DFT results

DFT (r2SCAN) run on SrLaCo2Si2 (space group P4mm) finished: convex hull distance ΔE_hull = 43 meV per atom, energy of cohesion = 4.59 eV atom⁻¹, total DOS at the Fermi energy = 0.63 per eV per atom, γ_bare = 8.88 mJ/(mol K²), calculated density = 4.98 g cm⁻³
PBEsol+DMFT run on Ba2RuMgN (space group P4/mmm) finished: γ = 7.335 mJ/(mol K²)